DFT results

formula	symmetry	method	result
ScPd2	Fd-3m	HSE06	volume of the conventional unit cell 414.6 Å³; number of formula units Z 8
Hg16Cd15PdO16Se16	P1	r2SCAN	volume of the conventional unit cell (Z = 1) 1364 Å³
Ca2Pt4CuGa3	P-4m2	r2SCAN	volume of the conventional unit cell 182.1 Å³; number of formula units Z 1
Na2Si3O7 (sodium trisilicate)	P-421m	r2SCAN	volume of the conventional unit cell 283.4 Å³; number of atoms in the cell 24
Pb8Tb18RuI18	P-3m1	r2SCAN+rVV10	volume of the conventional unit cell 1571 Å³; number of formula units Z 1
Sr2CaMgCl8	Immm	r2SCAN	volume of the conventional unit cell (24 atoms) 698.2 Å³
NdPuZn2Sb2O2	P4mm	r2SCAN	volume of the conventional unit cell 165.2 Å³; number of atoms in the cell 8; volume per atom 20.65 Å³
rock-salt sodium chloride	-	LDA	volume of the conventional unit cell (8 atoms) 164.3 Å³
Ba2AgPI2	P63/mmc	r2SCAN+rVV10	volume of the conventional unit cell (12 atoms) 438.4 Å³
K3LuH2F4	C2/m	HSE06	volume of the conventional unit cell 388.1 Å³; number of formula units Z 2
BaRhTeO6	P312	PBEsol	volume of the conventional unit cell 136.3 Å³; number of atoms in the cell 9; volume per atom 15.15 Å³
ScPt2In2	P-3m1	r2SCAN	volume of the conventional unit cell (Z = 1) 100.2 Å³; volume per atom 20.03 Å³
Co2B	I4/mcm	r2SCAN	volume of the conventional unit cell 103.2 Å³; number of atoms in the cell 12
ordered AgAl0.5In0.5STe	C2	HSE06	volume of the conventional unit cell (16 atoms) 439.7 Å³
Ca2MgO2Br2	P3m1	r2SCAN+rVV10	volume of the conventional unit cell 137.6 Å³; number of formula units Z 1
SrNiCu2	R-3m	WC	volume of the conventional unit cell (hexagonal axes) 223.3 Å³; number of atoms in the cell 12